Calculated properties

According to HSE12, Ru8Cu (space group I4/mmm) has a density of states within about 0.2 eV of the Fermi energy of 0.556 states/eV per atom. According to OFR2, hexagonal Sb2Te (space group P-3m1) (+0.75% biaxial strain in the (10-10) plane) has a density of states within about 0.2 eV of the Fermi energy of 0.067 states/eV per atom. At the GGA-PBEsol level, Co3Zn (space group P4/mmm) shows a density of states within about 0.2 eV of the Fermi energy of 1.152 states/eV per atom, a mean magnitude of the group velocity on the Fermi surface of 2.586 10⁵ m/s, a spin polarisation of the electronic states near the Fermi level of -66.76 %, a Voigt–Reuss–Hill shear modulus of 85.42 GPa, a polycrystalline Young's modulus (Hill) of 223.7 GPa and an elastic stiffness coefficient c11 of 317.4 GPa. At the HLE17 level, Ti2NbGe2 (space group P4/mbm) shows a density of states within about 0.2 eV of the Fermi energy of 0.619 states/eV per atom. At the DFT-LDA level, YbIn3 (space group Pm-3m) shows a density of states within about 0.2 eV of the Fermi energy of 0.448 states/eV per atom and a mean magnitude of the group velocity on the Fermi surface of 9.609 10⁵ m/s. According to HISS, AgCu2Sn4 (space group R-3m) has a density of states within about 0.2 eV of the Fermi energy of 0.336 states/eV per atom. At the mBEEF level, Ag5Zn (space group P-6m2) shows a density of states within about 0.2 eV of the Fermi energy of 0.283 states/eV per atom. According to rSCAN, RuAl3 (space group Pmmn) has a density of states within about 0.2 eV of the Fermi energy of 0.585 states/eV per atom. According to r2SCAN+SOC, La2Pt4ZnAg3 (space group C222) (-2% biaxial strain in the (100) plane) has a density of states within about 0.2 eV of the Fermi energy of 0.378 states/eV per atom, an energy difference ΔE with respect to the unstrained lattice of 8.839 meV/atom and an average of the two in-plane principal stresses (tension taken as positive) of -3.244 GPa. At the HSE level, LaAu6Si2 (space group P4/mmm) (-1.6% biaxial strain in the (001) plane) shows a density of states within about 0.2 eV of the Fermi energy of 0.296 states/eV per atom and an average of the two in-plane principal stresses (tension taken as positive) of -0.859 GPa. At the rev-vdW-DF2 level, Pd2In3 (space group P6_3/mmc) (remark: doubtful) shows a density of states within about 0.2 eV of the Fermi energy of 0.495 states/eV per atom. According to GGA-PBEsol, K2TaAlO6 (space group Fm-3m) (-4.5% uniaxial strain along [001]) has a density of states within about 0.2 eV of the Fermi energy of 0.612 states/eV per atom, an energy difference ΔE with respect to the unstrained lattice of 23.27 meV/atom and a σ (uniaxial, tension positive) of -15.08 GPa. According to HSE, V3Cr (space group Immm) has a density of states within about 0.2 eV of the Fermi energy of 0.826 states/eV per atom and a mean magnitude of the group velocity on the Fermi surface of 4.130 10⁵ m/s. According to LDA (VWN), LuCuO3 (space group Pm-3m) has a density of states within about 0.2 eV of the Fermi energy of 0.201 states/eV per atom. According to BEEF-vdW, HfPdAu (space group I4mm) (on the lattice of HfPdCu) has a density of states within about 0.2 eV of the Fermi energy of 0.355 states/eV per atom and a mean magnitude of the group velocity on the Fermi surface of 5.705 10⁵ m/s. According to HSE, the Sc5S6 (010) surface (space group C2/m) (16.3 Å film) has a density of states within about 0.2 eV of the Fermi energy of 0.343 states/eV per atom. At the DFT-LDA level, AgIn2Sn (space group P4mm) shows a density of states within about 0.2 eV of the Fermi energy of 0.415 states/eV per atom. According to MS-B86bl, AgAuSn8 (space group C222) has a density of states within about 0.2 eV of the Fermi energy of 0.459 states/eV per atom. At the GGA-PBEsol level, TiMo2AlN4 (space group P3m1) shows a density of states within about 0.2 eV of the Fermi energy of 0.403 states/eV per atom, a Voigt–Reuss–Hill shear modulus of 56.07 GPa, a polycrystalline Young's modulus (Hill) of 156.0 GPa, an elastic stiffness coefficient c11 of 286.1 GPa, an elastic stiffness coefficient c12 of 209.2 GPa and an elastic stiffness coefficient c13 of 185.4 GPa. At the LAK level, WMoVCrC2 (space group P4mm) (on the lattice of NbMoVCrC2) shows a density of states within about 0.2 eV of the Fermi energy of 0.534 states/eV per atom. At the HSE level, Nb4AlGeC2 (space group P-6m2) shows a density of states within about 0.2 eV of the Fermi energy of 0.264 states/eV per atom. According to LAK, CaZrSb (space group P4/nmm) has a density of states within about 0.2 eV of the Fermi energy of 0.290 states/eV per atom. At the HSE level, CsCo2P2 (space group I4/mmm) (+1.6% uniaxial strain along [001]) shows a density of states within about 0.2 eV of the Fermi energy of 0.189 states/eV per atom, an energy difference ΔE with respect to the unstrained lattice of 1.220 meV/atom and a σ (uniaxial, tension positive) of 1.256 GPa. At the WC level, V4NiGaC2 (space group P-6m2) shows a density of states within about 0.2 eV of the Fermi energy of 0.634 states/eV per atom.